When Ag2CuMgF6 [P2_1/c] is calculated with r2SCAN+U, the computed energy band gap is 2.14 eV.
We ran r2SCAN+rVV10 on La6Sb2As3Se [C2/m] and found that its lightness (L*) is 63, its CIELAB a* (+ red, − green) is 1, its CIELAB b* (+ yellow, − blue) is -3 and its chroma C* is 3.
When CuVCl4 [P2/m] is calculated with r2SCAN+U+rVV10, the magnetization M is 0.33 μ_B/atom.
We ran r2SCAN + SOC on MgTiN2 [R-3m] (remark: The undoped crystal's own electrons and holes change the coefficient by 10 μV/K or more up to 10¹⁸ per cm³ at 600 K and up to 10¹⁹ at 900 K, and the second set's often at heavier doping and lower temperature too. Those values hang on the gap, and on giving electrons and holes the same relaxation time. r2SCAN usually makes a gap too narrow. HSE06 gives these bands a gap of 1.27 eV) and found that its intrinsic σ/τ along the a axis at room temperature is 1.8e-05 ×10¹⁸ per Ω m s, its intrinsic σ/τ along the a axis at 600 K is 0.024 ×10¹⁸ per Ω m s, its intrinsic σ/τ along the a axis at 900 K is 0.35 ×10¹⁸ per Ω m s, its undoped electrical conductivity over relaxation time along the c axis at room temperature is 7.7e-06 ×10¹⁸ per Ω m s, its undoped electrical conductivity over relaxation time along the c axis at 600 K is 0.011 ×10¹⁸ per Ω m s and its undoped electrical conductivity over relaxation time along the c axis at 900 K is 0.18 ×10¹⁸ per Ω m s.